Crystal  Space group  Functional  Result
Hg2ZnSb2  P3m1  HSE06  unit cell volume (Z = 1) 130.6 Å³; volume per atom 26.12 Å³
NaCl-type tin(II) selenide  -  PBE  unit cell volume (8 atoms) 222.1 Å³
Ag₂SnBiTe₄  P2/m  r²SCAN  unit cell volume 229.4 Å³; number of formula units Z 1
NbW₂Ge₂Si₄  Fmm2  PET-OMat-S (machine-learned potential)  unit cell volume 525.9 Å³; number of formula units Z 4
Ag₂₇In₄P  Pm3̄m  r²SCAN  unit cell volume 568.3 Å³; number of atoms in the cell 32
alpha-germanium  -  LDA  unit cell volume 174.8 Å³; number of atoms in the cell 8
Al₃BPAsSb₂  Amm2  HSE06  unit cell volume (Z = 2) 363.4 Å³; volume per atom 22.71 Å³
Nb2NS2  P63/mmc  r2SCAN+rVV10  unit cell volume (10 atoms) 156.3 Å³
Li2HfO3  C2/c  PBE  unit cell volume (24 atoms) 243.6 Å³; volume per atom 10.15 Å³
CsK₂Mn(PO₄)₂  C2/m  r2SCAN+U  unit cell volume 400.7 Å³; number of formula units Z 2
NbPt₉Zn₂  P4/mmm  r²SCAN  unit cell volume 180.6 Å³; number of atoms in the cell 12; volume per atom 15.05 Å³
CdZnSe₂  P3m1  vdW-DF2  unit cell volume (4 atoms) 118.1 Å³
BaCaMo₂N₂  P4̄m2  PET-MAD-S 1.6 (machine-learned potential)  unit cell volume 115.4 Å³; number of formula units Z 1; volume per atom 19.23 Å³
NbMoN₂  P3m1  PET-OMat-S (machine-learned potential)  unit cell volume 126.9 Å³; number of formula units Z 3; volume per atom 10.57 Å³
orthorhombic strontium bismuth niobate  -  r²SCAN  unit cell volume (56 atoms) 778.4 Å³
zirconium carbosulfide MAX phase  -  PET-OMAD-S (machine-learned potential)  unit cell volume 120.2 Å³; number of formula units Z 2
GaAl₅As₆  P3m1  PET-MAD-S 1.6+D3(BJ) (machine-learned potential)  unit cell volume 271.1 Å³; number of atoms in the cell 12
CsCl-type AlRu  -  MS2  unit cell volume (Z = 1) 26.51 Å³
AgHgSI  Pmma  r2SCAN+D4  unit cell volume (Z = 4) 467.0 Å³
MgInTe2I  P2/m  PBEsol  unit cell volume 160.5 Å³; number of atoms in the cell 5; volume per atom 32.10 Å³
Y₂Fe₃Ge₄  Cmce  r²SCAN  unit cell volume 610.9 Å³; number of atoms in the cell 36
Sr₂H₃Cl  P3̄m1  r2SCAN+rVV10  unit cell volume (6 atoms) 99.90 Å³; volume per atom 16.65 Å³
BaZnSn  P6₃/mmc  r²SCAN  unit cell volume 190.1 Å³; number of atoms in the cell 6
SnO  Cmce  rVV10  unit cell volume (16 atoms) 300.4 Å³; volume per atom 18.77 Å³